Compound, Symmetry, Functional, Remark, Net moment [μB per formula unit]
Ge1 Li1, "I4_1/a, No. 88", DFT-r2SCAN, -, 0.00
Zr2Ti2Fe2As3, Imm2, DFT-HSE06, another spin order may be lower, 5.30